Calculated properties

Task: estimate the DFT-r2SCAN result for La2Pd3GaAl4 (P-4m2).
Answer: energy above hull 47 meV/atom, cohesive energy 4.56 eV/atom, states at Fermi level 0.61 per eV per atom, unenhanced Sommerfeld coefficient 14.4 mJ/(mol K²) and density 6.46 g/cm³

Task: estimate the DFT-r2SCAN result for Al-alloyed Cu3Sb (Al site fraction 3/6 on the Sb sublattice).
Answer: volume change on forming from the elements -8.90 %, heat of formation -0.0436 eV/atom and energy above competing phases 0.0573 eV/atom